When Si: silicon with 1 Al and 1 F added, in charge state +1, structure 2f0418 is calculated with r²SCAN, the energy referenced to the starting point is 0.07 eV.